Computed values

When Ti4V2O13 in C2/c is calculated with r²SCAN+rVV10, the density is 4.26 g/cm³, the signed distance to the hull of all other phases (positive above) is 16 meV atom⁻¹ and the atomisation energy per atom is 6.55 eV per atom.
When Mg3GaN in Pm-3m is calculated with r2SCAN, the elastic stiffness C11 is 142 GPa, the elastic stiffness C12 is 50.7 GPa and the elastic stiffness C44 is 70.9 GPa.